| compound | symmetry | theory | remark | net magnetisation per formula unit [Bohr magnetons] |
|---|---|---|---|---|
| RbNaTi$_2$O$_5$ | Cm | r2SCAN+rVV10 | - | 0.00 |
| KAu$_3$Te$_4$ | Pm$\bar{3}$n | DFT-r2SCAN | - | 0.00 |
| MgHg$_2$MnTe$_4$ | P$\bar{4}$m2 | WC | not the ground state | 4.99 |
| TlLaI4 | C2/m | r2SCAN+rVV10 | - | 0.00 |
| BiInTe | P2$_1$/m | DFT-r2SCAN | - | 0.00 |
| nonacobalt octasulfide | Fm$\bar{3}$m | DFT-PBE | - | 0.00 |
| NpAl3 | Pm-3m | LDA+SOC | not the ground state | 3.16 |
| hexagonal tricobalt nitride | - | PBEsol+SOC | other calculations of this phase find no net moment | 2.44 |
| silicon monoarsenide | P$\bar{3}$m1 | DFT-r2SCAN | - | 0.00 |
| LiCaSb | Pnma | r2SCAN+rVV10 | - | 0.00 |
| TlDySe2 | R-3m | DFT-HSE06 | 4f moments left out | 0.00 |
| TiRuCoNi | F$\bar{4}$3m | LDA (VWN) | another spin order may be lower | 2.61 |
| Li$_2$BaSi$_2$ | I4/mmm | DFT-PBE | - | 0.00 |
| WGe | P2$_1$3 | DFT-r2SCAN | - | 0.00 |
| CeRhIn$_5$ | P4/mmm | DFT-r2SCAN | - | 0.00 |
| Rb2KCrF6 | Fm-3m | r2SCAN+U | - | 3.0 |
| HgCdF$_4$ | I4$_1$/amd | DFT-PBE | - | 0.00 |
| AuAlCr$_4$S$_8$ | F$\bar{4}$3m | DFT-r2SCAN | - | 0.00 |
| Sc$_2$Te$_2$S | C2/m | r2SCAN+rVV10 | - | 0.00 |
| BeThO3 | R3m | DFT-r2SCAN | - | 0.00 |
| iridium diphosphide | P2$_1$/c | r2SCAN+U+rVV10 | - | 0.00 |
| Y$_2$TiNbSi$_2$ | P$\bar{4}$m2 | r2SCAN+D3(BJ)-ATM | other calculations of this phase find no net moment | 0.72 |
| Ga$_{12}$O$_{17}$ | P$\bar{1}$ | DFT-r2SCAN | - | 0.00 |
| EuPb | P4/mmm | DFT-PBE | - | 0.00 |
| AlSiS$_3$ | C2/m | DFT-r2SCAN | - | 0.00 |
| Tb$_3$Al | P6$_3$/mmc | DFT-r2SCAN | 4f moments left out; the magnetic order is undecided | 0.70 |
| D03 Fe$_3$Ga | - | AM05 | - | 5.92 |
| TiAu2 | I4/mmm | DFT-HSE06 | other calculations of this phase find no net moment | 0.78 |
| KNi$_2$AlO$_6$ | Cmcm | r2SCAN+U | - | 0.00 |
| Mn$_3$Co$_4$Ga | I4/mmm | r2SCAN+rVV10 | - | 12.18 |
| titanium bismuth scandium oxide (TiBiSc2O6) | R3, No. 146 | DFT-PBEsol | another spin order may be lower | 0.95 |
| Zr$_2$Co$_3$Ge$_4$ | Cmce | DFT-r2SCAN | - | 0.00 |